According to r²SCAN with HSE06 band edges, a Ba vacancy in BaPt2P3 in P21/c, #14 (in the growth that favours it most) (remark: further charges may be stable) has an energy of formation for net charge +2 with the electron chemical potential at the VBM of 0.91 eV, an energy of formation for net charge 0 with the electron chemical potential at the VBM of 1.58 eV and an energy of formation for net charge -2 with the electron chemical potential at the VBM of 2.65 eV.
At the rev-vdW-DF2 level, Bi3SbS2Te4 in R3m, #160 (-1.2% biaxial strain in the (0001) plane) shows a mean atomic volume of 30.7 Å³ per atom.
At the DFT (r2SCAN) level, C40 vanadium disilicide (+0.75% shear strain between [11-20] and [1-100]) shows a mean NN distance of 2.471 Å, a d_min(V–first shell) of 2.488 Å and a d_max from V to its first coordination shell of 2.659 Å.
At the RPA@r²SCAN level, NbPt in P4/mmm, #123 shows a ΔEf of -0.69 eV atom⁻¹.
At the r²SCAN+U level, layered Li2MnO3 shows an rms displacement of O along the a axis at 298 K of 0.067 Å, a root-mean-square displacement of oxygen atoms along b at 298 K of 0.067 Å and an rms thermal displacement of O atoms parallel to c at 298 K of 0.068 Å.
According to r²SCAN+rVV10, Ta2Ni(110) [I4/mcm]/Ge2ON2(110) [Cmc21] has a minimum distance across the interface d_min of 2.09 Å and an interface dipole potential of -0.749 eV.
According to r²SCAN+rVV10, Y3BiSe6 in P21/m, #11 has an electron effective mass along b of 0.45 m_e, an electron effective mass along c of 2.3 m_e and an electron effective mass m* parallel to the reciprocal axis a* of 21 m_e.
According to r²SCAN + spin-orbit coupling, electrons as charge carriers in SrLaAuS3 in Cmcm, #63 has a S (300 K, doping 1e+18 cm⁻³) of -345 μV/K, a S (300 K, doping 1e+19 cm⁻³) of -164 μV/K, a S (300 K, doping 1e+20 cm⁻³) of -75 μV/K and a S (300 K, doping 1e+21 cm⁻³) of -43 μV/K.
According to DFT (r2SCAN), Ag3Ga2Al2 in C2/m, #12 has a mean atomic volume of 17.9 Å³ per atom.
According to rVV10, vanadium(II) sulfide in P-6m2, #187 has an electronic DOS in a window of about ±0.4 eV centered on the Fermi energy of 0.731 states/eV per atom.
At the r²SCAN+rVV10 shifted to the HSE06 gap level, PaSeSBr in P3m1, #156 shows a n⊥c (λ = 589 nm) of 3.81 and a RI at 589 nm (along c) of 3.18.
At the DFT (r2SCAN) level, BaAu3 in R-3m, #166 shows a small-sphere absorption in water over the 400–700 nm range of 24 μm²/μm³ and a small-sphere absorption in water over the 700–1350 nm range of 5.0 μm²/μm³.